Task: estimate the r²SCAN+rVV10 result for Ho2Th (#166).
Answer: unit cell volume (hexagonal axes, Z = 3) 275.5 Å³

Q: What does PBEsol give for La2ScAlO6 (I4/m)?
A: The unit cell volume (20 atoms) is 237.0 Å³.

Q: What does r²SCAN+U give for Co2PtCl6 (#164)?
A: The unit cell volume (9 atoms) is 204.3 Å³.

Q: What does PBEsol give for CoGaAl2 (#63)?
A: The unit cell volume (16 atoms) is 221.5 Å³.

Task: estimate the PET-MAD-S 1.6 (machine-learned potential) result for BaZnAsH (#129).
Answer: unit cell volume 170.5 Å³, number of formula units Z 2 and volume per atom 21.31 Å³

Task: estimate the PBEsol result for Ce3Te4 (I-43d).
Answer: unit cell volume (28 atoms) 818.5 Å³

Task: estimate the r²SCAN result for CsY2AsS2 (P-3m1).
Answer: unit cell volume 166.4 Å³ and number of atoms in the cell 6

Q: What does PBE+D4 give for GaB2N2Sb (#8)?
A: The unit cell volume is 171.9 Å³, the number of formula units Z is 2 and the volume per atom is 14.32 Å³.

Task: estimate the MACE-MPA-0 (machine-learned potential) result for Ba2Cu2HfS5 (#12).
Answer: unit cell volume (Z = 2) 455.1 Å³

Task: estimate the r²SCAN result for ErIr2In (#225).
Answer: unit cell volume (Z = 4) 284.8 Å³

Task: estimate the SevenNet-0 (machine-learned potential) result for ordered Sn0.75Ge0.25O2 (#47).
Answer: unit cell volume 142.9 Å³, number of atoms in the cell 12 and volume per atom 11.90 Å³

Q: What does SevenNet-l3i5 (machine-learned potential) give for EuAuAg (#12)?
A: The unit cell volume is 295.5 Å³ and the number of formula units Z is 4.

Q: What does LDA give for Ag4Si (#229)?
A: The unit cell volume (10 atoms) is 185.9 Å³.

Task: estimate the r²SCAN result for Y4Mg3Rh2 (#10).
Answer: unit cell volume (Z = 1) 223.5 Å³

Q: What does r²SCAN give for Ti4ZnIn3 (#123)?
A: The unit cell volume is 145.4 Å³ and the number of atoms in the cell is 8.

Q: What does PBEsol give for InGaO3 (R3c)?
A: The unit cell volume (hexagonal axes, 30 atoms) is 330.0 Å³ and the volume per atom is 11.00 Å³.